Computed values

We ran DFT-PBEsol on KSeO$_2$Br [#11] and found that its softest optical mode frequency at q = 0 (negative if unstable) is 12.33 cm^-1, its ε$_∞$ (isotropic average) is 4.708 and its static refractive index n(0) averaged over directions is 2.170.